DFT results

[r2SCAN+D3(BJ)-ATM] CaMgRh₂N₂ (space group P4/mmm, #123): volume of the conventional unit cell = 85.06 Å³, number of atoms in the cell = 6
[GGA-PBEsol] Ta₄PTe₄ (space group P4/mcc, #124): cell volume V (Z = 2) = 520.2 Å³
[PET-OMat-S (machine-learned potential)] CoNi₂Cu₂ (space group P3̄m1, #164): volume of the unit cell = 55.81 Å³, number of atoms in the cell = 5
[r2SCAN+rVV10] Co₃Sn₃As₄ (space group Pbca, #61): volume of the conventional unit cell (Z = 8) = 1412 Å³
[GGA-PBEsol] Ti3SbO2 (space group P-3m1): unit cell volume = 75.62 Å³, number of formula units Z = 1
[r²SCAN] RbKCN₂ (space group P3̄m1, #164): unit cell volume (10 atoms) = 239.9 Å³
[r2SCAN+D3(BJ)-ATM] B20 AuBe: volume of the unit cell (Z = 4) = 102.0 Å³
[r2SCAN+rVV10] tin(II) oxalate (space group C2/c, #15): unit-cell volume = 373.2 Å³, number of atoms in the cell = 28, volume per atom = 13.33 Å³
[BEEF-vdW] ordered Mg₀.₅Zn₀.₅Zr₂ (space group P4/mmm, #123): cell volume V (6 atoms) = 131.6 Å³
[r²SCAN] La3Mn4Sn4 (space group Immm): volume of the conventional unit cell = 546.0 Å³, number of atoms in the cell = 22, volume per atom = 24.82 Å³
[GGA-PBEsol] SrCaPt₂Zn (space group Imm2, #44): volume of the conventional unit cell (Z = 2) = 216.0 Å³
[PBEsol+D3(BJ)] InGaSe2 (space group P3m1): unit-cell volume = 404.5 Å³, number of atoms in the cell = 16
[HSE06] TaCo₃B₂ (space group P6/mmm, #191): unit-cell volume (Z = 1) = 57.22 Å³, volume per atom = 9.537 Å³
[r²SCAN] Cs₄TeSeO₈ (space group Cmmm, #65): unit cell volume (28 atoms) = 498.0 Å³
[PET-OMAD-S (machine-learned potential)] PbWSe₄ (space group I4₁/a, #88): unit cell volume (Z = 4) = 669.1 Å³, volume per atom = 27.88 Å³
[PET-OMat-S (machine-learned potential)] Ti3C2Ge (space group P63/mmc): unit-cell volume = 148.9 Å³, number of atoms in the cell = 12